Calculated properties

Y7CoSe5 (space group Cmc2_1) / r2SCAN meta-GGA / unit-cell volume (52 atoms) 1290 Å³ / volume per atom 24.81 Å³
Zr4MoN5 (space group R-3m) / r2SCAN meta-GGA / unit-cell volume (hexagonal axes, Z = 3) 350.0 Å³
Ge2SbAlS5 (space group P3m1) / rev-vdW-DF2 / unit-cell volume 184.6 Å³ / number of formula units Z 1
ThZr(CN2)N2 (space group P4mm) / r2SCAN meta-GGA / unit-cell volume 120.5 Å³ / number of atoms in the cell 7 / volume per atom 17.21 Å³
CdIn2GeSb4 (space group I-42m) / r2SCAN meta-GGA / unit-cell volume 534.6 Å³ / number of atoms in the cell 16
SnZrI5Cl (space group P1) / CAM-B3LYP (remark: doubtful: this method may have relaxed the cell to another structure than the given one) / unit-cell volume 358.8 Å³ / number of formula units Z 1
Al2AsBi (space group P3m1) / DFT (PBE) / unit-cell volume (4 atoms) 112.3 Å³ / volume per atom 28.08 Å³
Ta2W4Ti (space group R-3m) / r2SCAN meta-GGA / unit-cell volume (hexagonal axes) 345.3 Å³ / number of formula units Z 3 / volume per atom 16.44 Å³
Bi2GaO6 (space group P4_2/mnm) / r2SCAN meta-GGA / unit-cell volume (Z = 2) 232.7 Å³ / volume per atom 12.93 Å³
Ta3Si4 (space group I4/mmm) / DFT (PBEsol) / unit-cell volume (14 atoms) 209.7 Å³
rock salt InP (space group Fm-3m) / PET-OMat-S (machine-learned potential) / unit-cell volume 169.8 Å³ / number of atoms in the cell 8
SnTiO4 (space group Pmmm) / MACE-MPA-0 (machine-learned potential) / unit-cell volume 139.8 Å³ / number of formula units Z 2
Zr2ZnN (space group Cmcm) / r2SCAN meta-GGA / unit-cell volume 249.6 Å³ / number of formula units Z 4
KNa2Bi (space group Fm-3m) / r²SCAN+rVV10 / unit-cell volume (16 atoms) 476.6 Å³
Al7N2P2Sb3 (space group R3m) / DFT (PBEsol) / unit-cell volume (hexagonal axes) 863.2 Å³ / number of formula units Z 3
orthorhombic LiInS2 / DFT (PBEsol) / unit-cell volume (16 atoms) 359.5 Å³ / volume per atom 22.47 Å³
Si2N2O (space group Cmc2_1) / MACE-MPA-0 (machine-learned potential) / unit-cell volume (Z = 4) 243.9 Å³ / volume per atom 12.20 Å³
Mo3In (space group Pm-3n) / DFT (PBEsol) / unit-cell volume 129.5 Å³ / number of atoms in the cell 8
InScBi (space group P4/nmm) / DFT (PBEsol) / unit-cell volume (6 atoms) 155.3 Å³
Ba3HfTiSnO9 (space group P3m1) / LDA+U / unit-cell volume (Z = 1) 199.0 Å³
Zr4TiAlSi2N (space group C2/m) / r2SCAN meta-GGA / unit-cell volume (Z = 4) 602.3 Å³
WRh (space group Pm-3m) / vdW-DF-C09 / unit-cell volume (Z = 1) 30.02 Å³ / volume per atom 15.01 Å³
YAgSe2 (space group Pmm2) / SevenNet-l3i5 (machine-learned potential) / unit-cell volume (4 atoms) 96.07 Å³ / volume per atom 24.02 Å³
SrRuNiSi2 (space group I-4m2) / PET-OMat-S (machine-learned potential) / unit-cell volume 175.5 Å³ / number of atoms in the cell 10
Sn2SeTe (space group Pmn21) / rev-vdW-DF2 / unit-cell volume 238.1 Å³ / number of formula units Z 2
Y4FeGa12 (space group Im-3m) / DFT (PBE) / unit-cell volume (Z = 2) 637.5 Å³
RhAsTe (space group P2_1/c) / MACE-MPA-0 (machine-learned potential) / unit-cell volume 252.4 Å³ / number of atoms in the cell 12
Ag9Cu (space group P2/m) / HISS / unit-cell volume 172.1 Å³ / number of formula units Z 1
Al3NPSb (space group Cm) / PET-OMAD-S (machine-learned potential) / unit-cell volume 220.0 Å³ / number of formula units Z 2 / volume per atom 18.33 Å³
NdAuPb (space group P6_3mc) / DFT (PBEsol) / unit-cell volume (6 atoms) 152.3 Å³ / volume per atom 25.39 Å³
CeIrCoSi2 (space group I-4m2) / MACE-MPA-0 (machine-learned potential) / unit-cell volume (Z = 2) 162.8 Å³ / volume per atom 16.28 Å³
Ca5Ni2Cd (space group I4/mcm) / DFT (PBE) / unit-cell volume (Z = 4) 879.7 Å³